First-principles data

Task: estimate the r2SCAN result for YRu₂SiC (space group #63).
Answer: shear modulus 84.1 GPa, Young's modulus of elasticity 221 GPa, ν 0.31, density 7.36 g/cc, bulk modulus (K) 193 GPa and elastic anisotropy (universal index) 0.30